We ran HISS on HfGeS2 (R-3m) and found that its calculated band gap is 0.00 eV.

We ran DFT (r2SCAN) on BaZnSi2 (Pnma) and found that its states at the Fermi level per eV per atom of its element (Ba 5d) is 0.17, its states at the Fermi level per eV per atom of its element (Zn 3d) is 0.005 and its states at the Fermi level per eV per atom of its element (Si 3p) is 0.14.

We ran AMSET without the carriers' screening of phonons (r²SCAN's bands fitted to HSE06's, with spin-orbit coupling) on Cd3Se2S (Cc) and found that its share of polar phonons in the pure crystal's scattering of holes at 600 K is 93 %, its ratio of the best axis's peak power factor with holes at 600 K by AMSET to the worst axis's at that doping is 1.2, its peak power factor with holes at 600 K by AMSET along the best axis is 9.2 μW/(cm K²), its conductivity with 10¹⁹ holes per cm³ at 600 K by AMSET is 14 S/cm and its mobility with 10¹⁹ holes per cm³ at 600 K by AMSET is 8 cm²/(V s).

We ran WC on the (110) surface of V5Pd (C2/m) (11.4 Å film) and found that its density of states within about 0.2 eV of the Fermi level is 1.022 states/eV per atom.

When SrLa2Pd4Ge4 (Immm) is calculated with DFT (r2SCAN), the electrons per atom (filled shells, La 5d) is 2.0, the band centre from the Fermi level (filled shells, La 5d) is -2.39 eV, the electrons per atom (filled shells, La 4f) is 0.2, the band centre from the Fermi level (filled shells, La 4f) is -1.85 eV, the electrons per atom (filled shells, Pd 4d) is 9.3 and the band centre from the Fermi level (filled shells, Pd 4d) is -3.38 eV.

When Ba2TiVS6 (P-3m1) is calculated with DFT (r2SCAN), the field gradient Vzz (Ba) is 3.86 ×10²¹ V/m², the field gradient's asymmetry (Ba) is 0.01, the quadrupole coupling size (Ba) is 22.0 MHz, the highest NQR line (Ba) is 11.0 MHz, the field gradient Vzz (Ti) is -2.82 ×10²¹ V/m² and the field gradient's asymmetry (Ti) is 0.00.

When Hf2Ru5ZnB2 (P4/mbm) is calculated with DFT (r2SCAN), the states at Fermi level with spin-orbit coupling is 0.70 per eV per atom and the cohesive energy with spin-orbit coupling is 6.24 eV/atom.

When the (10-10) surface plane of wurtzite AlP (outermost layer AlP, subsurface AlP, from the bulk band edges) is calculated with DFT (r2SCAN), the surface ionization energy is 5.88 eV.

We ran DFT (r2SCAN) on Ti4MnFe3 (P4/mmm) and found that its mean Bader charge (Ti) is 1.26 e, its mean Bader charge (Mn) is -1.13 e and its mean Bader charge (Fe) is -1.31 e.

We ran DFT (r2SCAN) on LaAu3Zn4 (P4/mmm) and found that its electrons per atom (filled shells, Zn 3d) is 10 and its band centre from the Fermi level (filled shells, Zn 3d) is -7.48 eV.

When MnVO4 (Pmc2_1) is calculated with PBEsol+DMFT, the largest lasting moment of a d shell in the paramagnet is 2.938 μB and the largest instantaneous moment of a d shell is 3.134 μB.

When a CaPtF6(11-20)/Si(100) stack is calculated with r²SCAN+rVV10 with HSE06 band edges, the valence offset (film less substrate) is -2.50 eV and the conduction offset (film less substrate) is 1.03 eV.

We ran DFT (r2SCAN) on V_N^{×} in ordered Zr0.75Ti0.25N (R-3m) (N-rich growth conditions, 6c site at fractional coordinates (0, 0, 0.13)) and found that its unrelaxed formation energy is 3.51 eV and its change of net moment is 0.0 μB.

We ran r²SCAN with spin–orbit coupling on electrons in RaF2 (Fm-3m) and found that its highest power factor over relaxation time (300 K) is 2.8 ×10¹⁰ W/(m K² s), its highest power factor over relaxation time (600 K) is 7.7 ×10¹⁰ W/(m K² s) and its highest power factor over relaxation time (900 K) is 14 ×10¹⁰ W/(m K² s).

We ran DFT (r2SCAN) on LaY2In (Immm) and found that its field gradient Vzz (La) is -5.71 ×10²¹ V/m², its field gradient's asymmetry (La) is 0.25, its quadrupole coupling size (La) is 28.4 MHz, its highest NQR line (La) is 6.06 MHz, its field gradient Vzz (Y) is 4.95 ×10²¹ V/m² and its field gradient's asymmetry (Y) is 0.81.

We ran DFT (r2SCAN) on HfTi2PtN (P4/mmm) and found that its mean Bader charge (Hf) is 1.78 e, its mean Bader charge (Ti) is 1.47 e, its mean Bader charge (Pt) is -2.70 e and its mean Bader charge (N) is -2.03 e.

We ran r²SCAN+rVV10 on La3PI3 (I4132) and found that its permittivity at 633 nm (ε1) is 1.2 and its permittivity at 633 nm (ε2) is 2.7.

We ran r²SCAN+rVV10 on BaAg4Br6 (I-42m) and found that its electron mass (in the ab plane) is 0.39 m_e and its electron mass (along c) is 0.31 m_e.

When Hf3GeO8 (P-43m) is calculated with r²SCAN shifted to the HSE06 gap, the refractive index at long wavelengths is 2.06, the electronic permittivity is 4.24, the refractive index at 589 nm is 2.09, the Abbe number is 52, the onset of direct absorption at 1 per μm is 6.16 eV and the calculated onset above band gap is 0.06 eV.

We ran DFT (r2SCAN) on Y2Au2Sn (P4/mbm) and found that its interband ε2 (3 eV) is 13 and its interband ε2 (5 eV) is 5.7.

We ran r²SCAN+rVV10 shifted to the HSE06 gap on KLiInBr3 (P2_1/m) and found that its refractive index at long wavelengths is 1.84, its electronic permittivity is 3.39, its refractive index at 589 nm is 1.91, its birefringence at long wavelengths is 0.045, its birefringence at 589 nm is 0.054 and its Abbe number is 17.

When Y2GeTaN5 (Cmc2_1) is calculated with DFT (r2SCAN), the calculated least direct gap is 0.91 eV and the calculated band gap with spin-orbit coupling is 0.62 eV.

When a MgGeAs2(100)/MgSiAs2(100) junction, coincidence cell 3 is calculated with r²SCAN+rVV10, the work of separation is 2.54 J/m², the shortest distance across is 2.43 Å and the interface dipole is -0.29 eV.

We ran DFT (r2SCAN) on Fe2CoRhN (P4/mmm) and found that its elastic constant (C11) is 352 GPa, its elastic constant (C12) is 134 GPa, its elastic constant (C13) is 141 GPa, its elastic constant (C33) is 444 GPa, its elastic constant (C44) is 88.9 GPa and its elastic constant (C66) is 78.6 GPa.